DFT (PBE) run on orthorhombic VPuB4 (space group Cmmm, No. 65) finished: volume per atom = 10 Å3/atom
r2SCAN+rVV10 run on tetragonal ScAg3Tl2Se4 (space group P42/nnm, No. 134) finished: net magnetic moment μ = 0.0 μB per atom
DFT (r2SCAN) run on orthorhombic TaWC2 (space group Pmm2, No. 25) finished: electronic density of states near the Fermi level (within about 0.2 eV) = 0.596 states/eV per atom, average electron speed at the Fermi level = 3.720 10⁵ m/s, free-carrier plasma energy averaged over all directions = 5.061 eV, directionally averaged resistivity–mean free path product = 8.540 10⁻¹⁶ Ω m²
DFT (PBEsol) run on chalcopyrite TlCuTe2 finished: K_0 = 46 GPa
DFT (r2SCAN) run on LaI3 (space group P63/m) finished: optical dielectric constant calculated with r2SCAN = 5.19
DFT (r2SCAN) run on hexagonal lanthanum sulfide bromide (space group P-62m, No. 189) finished: volume per atom = 26 Å3/atom
r2SCAN+rVV10 run on tetragonal vanadium(III) oxyfluoride (space group P41212, No. 92) finished: D_calc = 4.40 g/cm^3, decomposition energy (negative if stable) = 30 meV atom⁻¹, E_coh = 5.87 eV per atom; vs experiment: VOF (rutile, P42/mnm): density 4.41 g/cm³ (X-ray density, X-ray cell)
DFT (r2SCAN) run on rhombohedral Tl3CsF4 (space group R3m, No. 160) finished: D_calc = 6.95 g/cm^3, E_coh = 3.41 eV per atom
PET-MAD, quasi-harmonic to first order (on a structure that the potential relaxed and DFT didn't) run on cubic OsPaSb (space group F-43m, No. 216) finished: average linear thermal expansion coefficient at 300 K (machine-learning potential) = 8.1 ×10⁻⁶ K⁻¹, linear thermal expansivity α averaged over 300–1000 K with a machine-learned force field = 8.2 ×10⁻⁶ K⁻¹, Grüneisen γ (300 K, ML potential) = 1.89, α_a(300 K) from a machine-learned interatomic potential = 8.1 ×10⁻⁶ K⁻¹, coefficient of thermal expansion in the b direction at 300 K calculated with a machine learning interatomic potential = 8.1 ×10⁻⁶ K⁻¹, α_c (300 K, MLIP) = 8.1 ×10⁻⁶ K⁻¹
PET-OMAD-S (machine-learned potential) run on BaMg2P2 (space group P-3m1) (remark: without LO-TO splitting) finished: highest-frequency Γ mode without LO–TO splitting = 292 cm-1
DFT (r2SCAN) run on Cu2(AsO4)Cl (space group P21/m) finished: computed smallest valence-to-conduction band separation at the same k-point = 0.88 eV
vdW-DF-cx run on rhombohedral zirconium monochloride (space group R-3m, No. 166) finished: heat of formation = -1.4 eV per atom; vs experiment: formation enthalpy -63 kcal/mol (single crystal, 298.15 K)